{"compound": "ClO2SbSr", "space_group": "Cmcm", "method": "AMSET without the carriers' screening of phonons (r²SCAN's bands fitted to HSE06's, with spin-orbit coupling)", "p-type carrier mobility at 600 K computed with AMSET [cm² V⁻¹ s⁻¹]": 1, "p-type PF_max (AMSET, 600 K) [μW/(cm K²)]": 2.5, "thermoelectric power from AMSET for 10¹⁹ holes/cm³ at 600 K [uV/K]": 525, "maximum p-type thermoelectric figure of merit at 600 K (assumed κL)": 0.14, "AMSET hole mobility along the second-best axis at 600 K [cm² V⁻¹ s⁻¹]": 1, "inverse hole lifetime due to polar phonons in the impurity-free crystal at 600 K [per ps]": 789.8}